Computed values

Calculations on BaS(100) (Fm-3m) on top of BaAgP(10-10) (P63/mmc) with r2SCAN+rVV10 yield an ideal work of separation (W_sep) of 0.697 J m⁻², a shortest film–substrate distance of 2.47 Å and an interface dipole potential of -0.791 eV. With r2SCAN+rVV10, we obtain for Li2TlCa4InO8 (P2) a magnetization M of 0.00 Bohr magnetons per atom. Calculations on MgScNO (Pbcm, no. 57) (external pressure of 4.5 GPa) with HSE yield a largest N–ligand distance in the first coordination shell of 2.178 Å and a volume change of -2.801 %. With r²SCAN, we obtain for PaRu3H (Pm-3m) a plasma frequency of 6.91 eV, a vF,rms of 6.09 ×10⁵ m/s and a resistivity–mean free path product (ρλ) of 6.68 ×10⁻¹⁶ Ω m².